Calculated properties

* Na3HfNbSi3O12 [No. 9]: r²SCAN volume of the unit cell (Z = 4) 1042 Å³
* Ta6Pt7 [R-3m]: HSE unit cell volume (hexagonal axes, 39 atoms) 641.7 Å³